cubic KSbF6 (potassium hexafluoroantimonate(V)) (space group Fm-3m) was studied in r2SCAN, where its conventional cell volume equals 733.0 Å³ and its number of formula units Z equals 4.
Be2SeS (space group R3m) was studied in HSE06, where its volume of the conventional unit cell (hexagonal axes) equals 187.7 Å³ and its number of formula units Z equals 3.
Within r2SCAN, hexagonal NiB (nickel monoboride) (space group P6_3/mmc) is found to have a unit cell volume of 33.60 Å³, a number of formula units Z of 2 and a volume per atom of 8.400 Å³.
orthorhombic Ba2SrZnS4 (space group Cmmm) was studied in r2SCAN, where its unit-cell volume equals 463.4 Å³ and its number of atoms in the cell equals 16.